Computed values

Formula, Space group, Method, Result
ScRu6P4, "P-6m2, #187", r2SCAN, root-mean-square displacement of Sc along one axis at 298 K 0.089 angstrom; root-mean-square displacement of Ru along one axis at 298 K 0.061 angstrom; root-mean-square displacement of P along one axis at 298 K 0.062 angstrom
chalcopyrite NaPN2, -, r2SCAN, root-mean-square displacement of Na along one axis at 298 K 0.106 angstrom; root-mean-square displacement of P along one axis at 298 K 0.054 angstrom; root-mean-square displacement of N along one axis at 298 K 0.072 angstrom
La(CN2)F, "Cmcm, #63", r2SCAN, root-mean-square displacement of La along one axis at 298 K 0.076 angstrom; root-mean-square displacement of C along one axis at 298 K 0.083 angstrom; root-mean-square displacement of N along one axis at 298 K 0.093 angstrom; root-mean-square displacement of F along one axis at 298 K 0.108 angstrom
Sr2GeO4, I4/mmm, r2SCAN, root-mean-square displacement of Sr along one axis at 298 K 0.071 angstrom; root-mean-square displacement of Ge along one axis at 298 K 0.055 angstrom; root-mean-square displacement of O along one axis at 298 K 0.078 angstrom
LaCuMgSe3, P21/m, r2SCAN, root-mean-square displacement of La along one axis at 298 K 0.092 angstrom; root-mean-square displacement of Cu along one axis at 298 K 0.118 angstrom; root-mean-square displacement of Mg along one axis at 298 K 0.113 angstrom; root-mean-square displacement of Se along one axis at 298 K 0.095 angstrom
CaSiF6 (calcium silicofluoride), "R-3, #148", r2SCAN, root-mean-square displacement of Ca along one axis at 298 K 0.107 angstrom; root-mean-square displacement of Si along one axis at 298 K 0.096 angstrom; root-mean-square displacement of F along one axis at 298 K 0.144 angstrom
ZrP2S6, P42/m, r2SCAN, root-mean-square displacement of Zr along one axis at 298 K 0.106 angstrom; root-mean-square displacement of P along one axis at 298 K 0.106 angstrom; root-mean-square displacement of S along one axis at 298 K 0.128 angstrom
NiIrTeO6, "P-31c, #163", r²SCAN+U, root-mean-square displacement of Ni along one axis at 298 K 0.071 angstrom; root-mean-square displacement of Ir along one axis at 298 K 0.056 angstrom; root-mean-square displacement of Te along one axis at 298 K 0.059 angstrom; root-mean-square displacement of O along one axis at 298 K 0.074 angstrom
Ba5Rh2O9, "P321, #150", r2SCAN, root-mean-square displacement of Ba along one axis at 298 K 0.095 angstrom; root-mean-square displacement of Rh along one axis at 298 K 0.068 angstrom; root-mean-square displacement of O along one axis at 298 K 0.097 angstrom
monoclinic As2Se3, P21/c, r²SCAN+rVV10, root-mean-square displacement of As along one axis at 298 K 0.128 angstrom; root-mean-square displacement of Se along one axis at 298 K 0.135 angstrom
γ-Nb4N3, -, r2SCAN, root-mean-square displacement of Nb along one axis at 298 K 0.060 angstrom; root-mean-square displacement of N along one axis at 298 K 0.064 angstrom
scheelite-type silver perrhenate, -, r2SCAN, root-mean-square displacement of Ag along one axis at 298 K 0.136 angstrom; root-mean-square displacement of Re along one axis at 298 K 0.113 angstrom; root-mean-square displacement of O along one axis at 298 K 0.139 angstrom